Simulation summary

monoclinic Fe2 Se1 Te3 (space group Pm, no. 6); DFT-PBEsol; unit cell volume 115.7 Å³; number of formula units Z 1
rhombohedral Ca1 Co1 La2 O6 (space group R3̄, no. 148); r2SCAN+U; volume of the unit cell (hexagonal axes, 30 atoms) 384.0 Å³; volume per atom 12.80 Å³
trigonal Br6 Ca1 La1 Na1 (space group P3, no. 143); DFT (r2SCAN); unit cell volume 254.7 Å³; number of atoms in the cell 9
tetragonal Ag1 K2 S4 V1 (space group I4̄2m, no. 121); r2SCAN+rVV10; conventional cell volume (16 atoms) 369.0 Å³
monoclinic Cd1 Pb1 Se3 Sn1 (space group P2₁/m, no. 11); DFT-PBEsol; unit cell volume 337.7 Å³; number of atoms in the cell 12; volume per atom 28.14 Å³
trigonal Cd1 Se1 (space group P3₁21, no. 152); AM05; volume of the unit cell 151.6 Å³; number of formula units Z 3
rhombohedral O7 Sr9 (space group R3̄m, no. 166); r2SCAN+rVV10; volume of the conventional unit cell (hexagonal axes) 982.1 Å³; number of formula units Z 3
tetragonal N1 O1 Ta1 (space group I4₁md, no. 109); DFT (r2SCAN); unit cell volume (Z = 4) 157.3 Å³
hexagonal Ge1 Pd1 (space group P6₃/mmc, no. 194); DFT-PBEsol; unit cell volume 79.00 Å³; number of formula units Z 2
monoclinic Cs1 Nb8 O14 (space group C2/m, no. 12); DFT (r2SCAN); volume of the unit cell (138 atoms) 1736 Å³
cubic O3 V1 Y1 (space group Pm3̄m, no. 221); PET-OMat-S (machine-learned potential) (remark: not the ground state); cell volume (5 atoms) 58.86 Å³
orthorhombic Ir1 Nb1 S1 (space group Pmn2₁, no. 31); DFT (LDA); unit cell volume (6 atoms) 104.3 Å³
triclinic C₁₈H₁₀Cl₂O₂S₂ (space group P1̄, no. 2); HSE06+D3; conventional cell volume 391.3 Å³; number of formula units Z 1; volume per atom 11.51 Å³
tetragonal MnN; MACE-MPA-0 (machine-learned potential); unit cell volume (4 atoms) 36.38 Å³; volume per atom 9.095 Å³
Cd5Se2Te3 (space group R3m); MS1; volume of the conventional unit cell (hexagonal axes) 979.5 Å³; number of formula units Z 3
cinnabar-type HgSe; DFT (LDA); volume of the unit cell 143.7 Å³; number of atoms in the cell 6
monoclinic Br2 Cl4 H1 Os1 (space group C2/m, no. 12); DFT (LDA) (remark: doubtful); conventional cell volume (16 atoms) 316.3 Å³
zinc-blende TaN (space group F4̄3m, no. 216); DFT-PBE; cell volume (8 atoms) 106.3 Å³; volume per atom 13.29 Å³
tetragonal Ag1 Bi1 O2 (space group P4mm, no. 99); SevenNet-l3i5+D3(BJ) (machine-learned potential); unit-cell volume 60.89 Å³; number of formula units Z 1
orthorhombic Co1 Ni3 Pd1 (space group Imm2, no. 44); MACE-MPA-0 (machine-learned potential); volume of the conventional unit cell (10 atoms) 119.5 Å³
tetragonal Ag1 O2 Sr1 (space group P4/mmm, no. 123); DFT (r2SCAN); volume of the unit cell 59.32 Å³; number of atoms in the cell 4
rock-salt InN (space group Fm-3m); LAK; conventional cell volume (8 atoms) 103.9 Å³
Cd2PbO4 (space group Pbam); optPBE-vdW; conventional cell volume 198.3 Å³; number of formula units Z 2
tetragonal Hf2 Rh1 V1 (space group I4₁/amd, no. 141); MACE-MPA-0 (machine-learned potential); unit cell volume (32 atoms) 563.4 Å³